compound	method	remark	computed electronic gap counting tail states [eV]
silicon yttrium lanthanum oxide glass (Y/(Si+Y+La) = 0.22, La/(Si+Y+La) = 0.13)	hybrid DFT (HSE06)	a learned potential made the glass	5.825
magnesium silicon aluminum oxide glass (Si/(Mg+Si+Al) = 0.38, Al/(Mg+Si+Al) = 0.18)	hybrid DFT (HSE06)	a learned potential made the glass	5.274
SiYTiON glass (18.1 at.% Si, 17 at.% Y, 2.6 at.% Ti, 52.9 at.% O and 9.3 at.% N)	hybrid DFT (HSE06)	a learned potential made the glass	4.166
SiTiYON glass (30.8 at.% Si, 3.7 at.% Ti, 2.2 at.% Y, 45.6 at.% O and 17.7 at.% N)	hybrid DFT (HSE06)	a learned potential made the glass	2.905
silicon yttrium oxide glass (Y/(Si+Y) = 0.42)	hybrid DFT (HSE06)	a learned potential made the glass	5.804
SiAlYON glass (17.3 at.% Si, 11.8 at.% Al, 10.2 at.% Y, 46.7 at.% O and 14 at.% N)	hybrid DFT (HSE06)	a learned potential made the glass	4.570
silicon magnesium aluminum lanthanum oxide glass (Mg/(Si+Mg+Al+La) = 0.25, Al/(Si+Mg+Al+La) = 0.1, La/(Si+Mg+Al+La) = 0.09)	hybrid DFT (HSE06)	a learned potential made the glass	5.458
silicon aluminum scandium oxide glass (Al/(Si+Al+Sc) = 0.31, Sc/(Si+Al+Sc) = 0.08)	hybrid DFT (HSE06)	a learned potential made the glass	5.327